Calculated properties

Compound, Symmetry, System, Theory, Average binding energy of the Li atoms [eV atom⁻¹], V_avg for 100% Li extraction [V], "Volume expansion on Li insertion, relative to the empty host [%]", Decomposition energy after full lithium extraction (negative if stable) [meV/atom], Mean Li extraction potential from full to zero Li content [V]
Li2Co2(SO4)3, C2, element: Li, r2SCAN+U, 4.99, 4.99, 10.1, 47, 4.99